Calculated properties

vanadium gallium fluoride VGaF₆ (R-3); DFT (r2SCAN); volume of the conventional unit cell (hexagonal axes, 24 atoms): 287.9 Å³
intermetallic MoPt₃ (Pmmm); SG4; conventional cell volume (Z = 1): 59.56 Å³
intermetallic Hf₂Ru (P4/mmm); PET-MAD-S 1.6 (machine-learned potential); volume of the conventional unit cell (Z = 2): 112.2 Å³; volume per atom: 18.71 Å³
cobalt ruthenium platinum silicide Co₂RuPtSi₈ (Pmm2); PET-OMat-S (machine-learned potential); volume of the conventional unit cell: 171.5 Å³; number of formula units Z: 1